Computed values

ordered Hg0.75Cd0.25Te (space group P-43m, no. 215), temperature: 300 | PBEsol (remark: without scattering by electrons) | lattice thermal conductivity in its best direction at 300 K by the Boltzmann equation in PBEsol: 1.29 W/(m K) | mean lattice thermal conductivity with one isotope of each element at 300 K by the Boltzmann equation in PBEsol: 1.29 W/(m K) | lattice thermal conductivity along a at 300 K by the Boltzmann equation in PBEsol: 1.29 W/(m K) | lattice thermal conductivity along b at 300 K by the Boltzmann equation in PBEsol: 1.29 W/(m K) | lattice thermal conductivity along c at 300 K by the Boltzmann equation in PBEsol: 1.29 W/(m K)